| Formula | Space group | Case | Theory | Computed minimum direct band gap [eV] |
|---|---|---|---|---|
| Li₁₄P₂N₆O₃ | P3̄ | (0001) in-plane biaxial strain of +1.2% | HSE06@PBE | 5.312 |